First-principles data

Calculations on substitutional carbon on the silicon site (site 2 of 3) in TiSi3O8 [P3] (1 out of 9) with HSEsol yield a theoretical width of the largest electronic gap close to E_F of 6.002 eV and a theoretical E_LUMO − E_HOMO of 6.002 eV.
With G0W0@r²SCAN (with r²SCAN's spin-orbit coupling added), we obtain for alpha-uranium trioxide [P-3m1] a theoretical minimum direct band gap (G0W0+SOC) of 3.43 eV and a theoretical G₀W₀+SOC gap difference E_g(direct) − E_g(fundamental) of 0.30 eV.
With GGA-PBEsol, we obtain for substitutional nitrogen on the oxygen site in aluminum monoxycarbide [I-42d] (1 out of 8) a substitution energy of 3.80 eV.
Calculations on Sc5TiCu4 [P4/mmm] with r²SCAN yield a plasma energy ħω_p of 3.35 eV, a root-mean-square Fermi velocity of 3.17 ×10⁵ m/s, a ρ_0λ product of 15.4 ×10⁻¹⁶ Ω m², a minimum plasma frequency of 2.10 eV, a largest principal value of ω_p of 3.83 eV and a figure of merit ρλ along the optimal transport axis of 12.5 ×10⁻¹⁶ Ω m².
With r²SCAN with HSE06 band edges, we obtain for Ag vacancy in CaAgP [P-62m] a (0/1−) acceptor level above the valence band of 0.02 eV and a (0/1−) acceptor level below the conduction band of 0.13 eV.
With HSE, we obtain for PtSnS [P213] a theoretical band gap E_g of 1.14 eV.
Calculations on La2SnBi4 [I4/mmm] with r²SCAN+rVV10 yield a V/N of 32.8 Å³/atom.
Calculations on rhombohedral RbLaS2 (0001) contacted by delafossite PtCoO2 (0001) with r²SCAN+rVV10 with HSE06 band edges (remark: this method failed a lab check: a barrier's change between two metals on one substrate) yield a Φ_Bn of 3.06 eV and a Φ_Bp of 0.371 eV.